crystal	space group	system	functional	remark	mean electron effective mass [electron masses]
Cs2SeS2	Cmc21	-	r²SCAN+D3(BJ)-ATM	-	0.60
ordered Sn0.25Si0.75O2	No. 81	-	r²SCAN-L	-	0.79
Ga2Se2Te	No. 109	-0.75% biaxial strain in the (001) plane	DFT (PBEsol)	-	0.34
Ba2MgF6	P-3m1	-	r2SCAN meta-GGA	-	1.00
LaHO	P4/nmm	-	r2SCAN meta-GGA	-	0.69
cubic K2TeBr6	-	-	r2SCAN meta-GGA	-	0.39
BiAsO4	No. 60	-	PBEsol+U	-	0.69
In4SnS8	R3m	-	r2SCAN meta-GGA	-	0.17
Li4MnPdO6	No. 5	-	r²SCAN+U	-	1.80
SnF2	C2/m	-	r²SCAN+rVV10	-	0.72
Ti2Ni2InSb	I-42d	-	r²SCAN+rVV10	doubtful	0.75
CaMg14TiO16	No. 47	-	r²SCAN+U	-	0.37